Calculated properties

r²SCAN-L run on Co6 Nb1 V1 (#187) finished: N(E) within ~0.2 eV of EF = 0.857 states/eV per atom
HSE06 run on Cu2 Mo1 Ti5(1 0 0) surface (#139), thickness t = 6.7 Å finished: N(E) within ~0.2 eV of EF = 0.799 states/eV per atom
LDA run on Ge1 In4 S3 (#139), uniaxial [100] strain of -1% finished: N(E) within ~0.2 eV of EF = 0.255 states/eV per atom
r2SCAN run on rutile TaO2 (P42/mnm), -2.4% biaxial strain in the (110) plane finished: N(E) within ~0.2 eV of EF = 0.325 states/eV per atom, total energy per atom referenced to zero strain = 31.63 meV per atom, average in-plane normal stress (+ tensile, − compressive) = -18.66 GPa
r2SCAN run on F6 Hf1 Nb1 (#225) (remark: doubtful: a missing or small moment may come from starting with too little spin, or none) finished: N(E) within ~0.2 eV of EF = 1.354 states/eV per atom
mBEEF run on ZnGa2 (Fm-3m) (remark: doubtful) finished: N(E) within ~0.2 eV of EF = 0.326 states/eV per atom, ⟨vF⟩ = 13.62 10⁵ m/s
PBEsol run on A15 Mo3Ir, uniaxial [111] strain of +2% finished: N(E) within ~0.2 eV of EF = 1.125 states/eV per atom, total energy per atom referenced to zero strain = 4.876 meV per atom, uniaxial stress (tension positive) = 4.989 GPa
LDA run on Zr2BS MAX phase finished: N(E) within ~0.2 eV of EF = 0.455 states/eV per atom
LDA run on MnCoS2 (P-4m2), sheet, 2 layers finished: N(E) within ~0.2 eV of EF = 0.669 states/eV per atom
optB88-vdW run on Fe4 Hf1 Pd1 (#216) finished: N(E) within ~0.2 eV of EF = 0.931 states/eV per atom, spin polarization near EF = -29.32 %, maximum local spin moment = 2.132 Bohr magnetons
PBEsol run on Ca2 Ni3 Sn1 (#166) finished: N(E) within ~0.2 eV of EF = 0.598 states/eV per atom, Voigt–Reuss–Hill shear modulus = 38.24 GPa, Young's modulus (Voigt–Reuss–Hill average) = 100.6 GPa, elastic stiffness c11 = 148.0 GPa, elastic stiffness c12 = 46.89 GPa, elastic stiffness c13 = 66.23 GPa
PBEsol+SOC run on Co1 F1 I1 (#11) finished: N(E) within ~0.2 eV of EF = 0.917 states/eV per atom, maximum local spin moment = 2.454 Bohr magnetons, maximum absolute site-resolved orbital moment m_orb = 0.201 Bohr magnetons
r2SCAN run on Al3 La1 Mg4 (#123) finished: N(E) within ~0.2 eV of EF = 0.362 states/eV per atom
PBEsol run on Ag1 Cu3 In5 (#119) finished: N(E) within ~0.2 eV of EF = 0.305 states/eV per atom
r²SCAN+rVV10 run on MnTe2 (Cmce), +0.8% biaxial strain in the (001) plane finished: N(E) within ~0.2 eV of EF = 0.422 states/eV per atom, spin polarization near EF = 65.69 %, maximum local spin moment = 3.687 Bohr magnetons, total energy per atom referenced to zero strain = 0.764 meV per atom, average in-plane normal stress (+ tensile, − compressive) = 0.591 GPa; vs measured: unstrained MnTe2 (cubic, Pa-3): ordered moment = 5 μB (for Mn, 4.2 K)
vdW-DF2 run on Hf1 Pd2 Pt1 (#123) finished: N(E) within ~0.2 eV of EF = 0.394 states/eV per atom, ⟨vF⟩ = 2.346 10⁵ m/s
WC run on C1 Ta1 (#63) finished: N(E) within ~0.2 eV of EF = 0.270 states/eV per atom, ⟨vF⟩ = 7.140 10⁵ m/s
optB88-vdW run on Mn5 Ta4 V1 (#123), (001) biaxial strain, ε = -1% finished: N(E) within ~0.2 eV of EF = 0.292 states/eV per atom
r²SCAN+SOC run on Al3 Au1 Y4(1 1 0) surface (#123), thickness t = 10.1 Å finished: N(E) within ~0.2 eV of EF = 0.606 states/eV per atom
r2SCAN run on In2 Mg6 Zn1 (#189) finished: N(E) within ~0.2 eV of EF = 0.416 states/eV per atom
r²SCAN+SOC run on Cr1 Hf2 Mn1 (#225) finished: N(E) within ~0.2 eV of EF = 0.648 states/eV per atom, maximum local spin moment = 2.698 Bohr magnetons, maximum absolute site-resolved orbital moment m_orb = 0.092 Bohr magnetons
PBEsol run on C2 P1 S1 V4(11-20) surface (#187), thickness t = 4.6 Å finished: N(E) within ~0.2 eV of EF = 0.711 states/eV per atom
r²SCAN+rVV10 run on In1 Ni5 P1 (#123) finished: N(E) within ~0.2 eV of EF = 0.204 states/eV per atom
HSE06 run on C15 TaCr2, uniaxial [111] strain of +1% finished: N(E) within ~0.2 eV of EF = 0.527 states/eV per atom, total energy per atom referenced to zero strain = 1.051 meV per atom, uniaxial stress (tension positive) = 2.638 GPa
LDA run on Ga1 N1 Ti3(1 0 0) surface (#127), thickness t = 8.5 Å finished: N(E) within ~0.2 eV of EF = 1.072 states/eV per atom
HSE06 run on B2 Ru2 Tb1 (#139) finished: N(E) within ~0.2 eV of EF = 0.239 states/eV per atom, spin polarization near EF = 9.27 %, maximum local spin moment = 6.047 Bohr magnetons
r2SCAN run on Cr1 Sb2 Ti6 (#38), uniaxial [001] strain of +1% finished: N(E) within ~0.2 eV of EF = 0.985 states/eV per atom
SCAN run on Hg1 Pb1 S2 (#156), in the SnHgS2 lattice finished: N(E) within ~0.2 eV of EF = 0.091 states/eV per atom
SCAN run on Pb1 Pd5 Sn1 (#123) finished: N(E) within ~0.2 eV of EF = 0.236 states/eV per atom
r2SCAN run on Al1 Ga4 In1(1 0 0) surface (#12), thickness t = 10.2 Å (remark: doubtful) finished: N(E) within ~0.2 eV of EF = 0.363 states/eV per atom
rev-vdW-DF2 run on Hf1 S3 Te3 Zr2 (#8), (001) biaxial strain, ε = -2.4% finished: N(E) within ~0.2 eV of EF = 0.225 states/eV per atom, total energy per atom referenced to zero strain = 11.05 meV per atom, average in-plane normal stress (+ tensile, − compressive) = -2.853 GPa
PBEsol run on Ge1 Ru3 Si2 Ti3 (#174) finished: N(E) within ~0.2 eV of EF = 0.669 states/eV per atom